Crystal  Space group  System  Method  Median velocity of phonons carrying heat along the worst-conducting direction [km/s]  Median τ of heat-carrying phonons along the direction of lowest κ [ps]
OsRuSrO₆  P312  at T = 300 K  r2SCAN  1.5  13
Cs2PdAs2  Cmcm  at 300 K  r2SCAN+rVV10  1.0  9.2